DFT results

| crystal | space group | system | method | result |
|---|---|---|---|---|
| Sr4Pt2Au | #166 | - | DFT (r2SCAN) | ΔE_hull 59 meV/atom; cohesive energy 3.89 eV per atom; DOS at the Fermi level 0.61 per eV per atom; bare electronic specific heat coefficient γ 10.01 mJ/(mol K²); mass density 7.66 g/cm3; ΔHf (incl. SOC) -0.714 eV per atom |
| Mn2Au3Al | #65 | - | DFT (r2SCAN) | ΔE_hull 22 meV/atom; cohesive energy 3.74 eV per atom; DOS at the Fermi level 0.33 per eV per atom; bare electronic specific heat coefficient γ 4.68 mJ/(mol K²); mass density 12.36 g/cm3; ΔHf (incl. SOC) -0.370 eV per atom |
| Ba2Au4Ga3Si | #115 | - | DFT (r2SCAN) | ΔE_hull 23 meV/atom; cohesive energy 3.68 eV per atom; DOS at the Fermi level 0.55 per eV per atom; bare electronic specific heat coefficient γ 13.0 mJ/(mol K²); mass density 9.59 g/cm3; ΔHf (incl. SOC) -0.597 eV per atom |
| Zr8Pd3Cu | P4/mmm | - | DFT (r2SCAN) | ΔE_hull 3 meV/atom; cohesive energy 5.54 eV per atom; DOS at the Fermi level 0.62 per eV per atom; bare electronic specific heat coefficient γ 17.4 mJ/(mol K²); mass density 7.75 g/cm3 |
| Cu2HfP2 | P-3m1 | - | PET-OMAD-S (machine-learned potential) | lowest optical phonon frequency at Γ (imaginary shown as negative) 102.6 cm-1; average linear CTE at 300 K 12.55 ppm/K; Grüneisen parameter at 300 K 2.069; Cp at 300 K 115.55 J/(mol K); entropy (298.15 K) 160.65 J/(mol K) |
| Pd3VS4 | #215 | - | DFT (r2SCAN) | ΔE_hull 135 meV/atom; cohesive energy 4.16 eV per atom; DOS at the Fermi level 1.27 per eV per atom; bare electronic specific heat coefficient γ 24.00 mJ/(mol K²); mass density 4.57 g/cm3 |
| BaTeS3 | #62 | - | r2SCAN+rVV10 | crystal density (300 K) 4.17 g/cm3; B_static 31 GPa; bulk modulus K at T = 0 K 30 GPa; bulk modulus K at T = 300 K 28 GPa; Cp(300 K) 119.5 J/(mol K); specific heat (300 K) 0.331 J/(g K) |
| Ba4Mo3O10 | #139 | - | DFT (r2SCAN) | ΔE_hull 2 meV/atom; cohesive energy 5.81 eV per atom; DOS at the Fermi level 0.29 per eV per atom; bare electronic specific heat coefficient γ 11.7 mJ/(mol K²); mass density 6.81 g/cm3 |
| Li2AuSn2 | #141 | - | DFT (r2SCAN) | ΔE_hull 0.0 meV/atom; cohesive energy 3.09 eV per atom; DOS at the Fermi level 0.27 per eV per atom; bare electronic specific heat coefficient γ 3.15 mJ/(mol K²); mass density 7.18 g/cm3; ΔHf (incl. SOC) -0.479 eV per atom |
| WCo5 | #189 | - | DFT (r2SCAN) | ΔE_hull 169 meV/atom; cohesive energy 5.10 eV per atom; DOS at the Fermi level 0.97 per eV per atom; bare electronic specific heat coefficient γ 13.68 mJ/(mol K²); mass density 11.69 g/cm3; ΔHf (incl. SOC) 0.172 eV per atom |
| NaCl-type scandium monoarsenide (ScAs) | - | - | DFT (r2SCAN) | average linear CTE at 300 K 10.40 ppm/K; Grüneisen parameter at 300 K 1.521; Cp at 300 K 47.04 J/(mol K); entropy (298.15 K) 58.62 J/(mol K) |
| Dy2RhGa3 | Cm | - | a learned potential, quasi-harmonic to first order, at constant pressure, without any electrons' part, on a structure that the potential relaxed and DFT didn't | MLIP-predicted specific heat at constant pressure at 300 K 147.0 J/(mol K) |
| Li4MgAu2Sn | #115 | - | DFT (r2SCAN) | ΔE_hull 11 meV/atom; cohesive energy 2.76 eV per atom; DOS at the Fermi level 0.28 per eV per atom; bare electronic specific heat coefficient γ 5.20 mJ/(mol K²); mass density 7.01 g/cm3; ΔHf (incl. SOC) -0.505 eV per atom |
| Ca5Zn4In | #123 | - | DFT (r2SCAN) | ΔE_hull 46 meV/atom; cohesive energy 2.17 eV per atom; DOS at the Fermi level 0.59 per eV per atom; bare electronic specific heat coefficient γ 13.9 mJ/(mol K²); mass density 3.81 g/cm3 |
| K3As2Te4 | #15 | - | r2SCAN+rVV10 | ΔE_hull 73 meV/atom; cohesive energy 2.73 eV per atom; DOS at the Fermi level 0.36 per eV per atom; bare electronic specific heat coefficient γ 7.56 mJ/(mol K²); mass density 3.68 g/cm3; ΔHf (incl. SOC) -0.633 eV per atom |
| Ni14RhCu | #38 | - | DFT (r2SCAN) | ΔE_hull 35 meV/atom; cohesive energy 4.62 eV per atom; DOS at the Fermi level 1.20 per eV per atom; bare electronic specific heat coefficient γ 45.1 mJ/(mol K²); mass density 9.44 g/cm3 |
| Mo6IrAl | #200 | - | PBEsol+DMFT | Sommerfeld constant 18.312 mJ/(mol K²) |
| La2YSi2 | P4/mbm | - | DFT (r2SCAN) | ΔE_hull 42 meV/atom; cohesive energy 4.98 eV per atom; DOS at the Fermi level 0.28 per eV per atom; bare electronic specific heat coefficient γ 3.30 mJ/(mol K²); mass density 5.08 g/cm3 |
| K2Sc2SnS6 | C2/m | - | r2SCAN+rVV10 | 50 K vibrational entropy 29 J/(mol K); 100 K vibrational entropy 99 J/(mol K); 200 K vibrational entropy 232 J/(mol K); 298 K vibrational entropy 328 J/(mol K); 600 K vibrational entropy 512 J/(mol K); 1000 K vibrational entropy 649 J/(mol K) |
| HfNiGe | P-62m | - | PBEsol+DMFT | Sommerfeld constant 3.321 mJ/(mol K²) |
| Rb2TlTeS | #11 | - | r2SCAN+rVV10 | ΔE_hull 18 meV/atom; cohesive energy 2.85 eV per atom; DOS at the Fermi level 0.12 per eV per atom; bare electronic specific heat coefficient γ 1.40 mJ/(mol K²); mass density 4.96 g/cm3; ΔHf (incl. SOC) -0.930 eV per atom |
| Fe4Al3Si(110) surface | #123 | 6.0 Å thick layer | PBEsol+DMFT | Sommerfeld constant 75.824 mJ/(mol K²) |
| colquiriite-type LiCaGaF6 | - | - | DFT (r2SCAN) | constant-volume heat capacity (Cv, 50 K) 27.9 J/(mol K); constant-volume heat capacity (Cv, 100 K) 81.0 J/(mol K); constant-volume heat capacity (Cv, 200 K) 154.8 J/(mol K); constant-volume heat capacity (Cv, 298 K) 186.3 J/(mol K); constant-volume heat capacity (Cv, 600 K) 213.3 J/(mol K); constant-volume heat capacity (Cv, 1000 K) 220.5 J/(mol K) |
| LiYbBi | Pnma | - | r2SCAN+rVV10 | ΔE_hull 0.0 meV/atom; cohesive energy 3.03 eV per atom; DOS at the Fermi level 0.22 per eV per atom; bare electronic specific heat coefficient γ 1.59 mJ/(mol K²); mass density 8.71 g/cm3; ΔHf (incl. SOC) -0.849 eV per atom |
| CsAg2I3 | Pnma | - | r2SCAN+rVV10 | 50 K vibrational entropy 102.6 J/(mol K); 100 K vibrational entropy 188.4 J/(mol K); 200 K vibrational entropy 286.8 J/(mol K); 298 K vibrational entropy 345.6 J/(mol K); 600 K vibrational entropy 449.4 J/(mol K); 1000 K vibrational entropy 525.6 J/(mol K) |
| Hf2ZrVN4 | P3m1 | - | PBEsol+DMFT | Sommerfeld constant 15.104 mJ/(mol K²) |
| NiTeS | P3m1 | - | r2SCAN+rVV10 | ΔE_hull 80 meV/atom; cohesive energy 3.77 eV per atom; DOS at the Fermi level 0.39 per eV per atom; bare electronic specific heat coefficient γ 2.76 mJ/(mol K²); mass density 6.52 g/cm3; ΔHf (incl. SOC) -0.275 eV per atom |
| La2NiScSe5 | #36 | - | DFT (r2SCAN) | ΔE_hull 46 meV/atom; cohesive energy 5.10 eV per atom; DOS at the Fermi level 0.10 per eV per atom; bare electronic specific heat coefficient γ 2.16 mJ/(mol K²); mass density 6.05 g/cm3 |
| Nb2Co4P3 | P-62m | - | DFT (r2SCAN) | ΔE_hull 4 meV/atom; cohesive energy 5.40 eV per atom; DOS at the Fermi level 0.34 per eV per atom; bare electronic specific heat coefficient γ 7.20 mJ/(mol K²); mass density 7.87 g/cm3 |
| HfRuIrGa | F-43m | - | DFT (r2SCAN) | lowest optical phonon frequency at Γ (imaginary shown as negative) 169.2 cm-1; average linear CTE at 300 K 7.036 ppm/K; Grüneisen parameter at 300 K 1.916; Cp at 300 K 95.92 J/(mol K); entropy (298.15 K) 131.88 J/(mol K) |
| Ca2MgZn9 | R-3m | - | DFT (r2SCAN) | ΔE_hull 104 meV/atom; cohesive energy 1.76 eV per atom; DOS at the Fermi level 0.38 per eV per atom; bare electronic specific heat coefficient γ 10.7 mJ/(mol K²); mass density 5.41 g/cm3 |
| Sr2Ag2Zn3 | C2/m | - | DFT (r2SCAN) | ΔE_hull 38 meV/atom; cohesive energy 2.20 eV per atom; DOS at the Fermi level 0.53 per eV per atom; bare electronic specific heat coefficient γ 8.75 mJ/(mol K²); mass density 5.63 g/cm3 |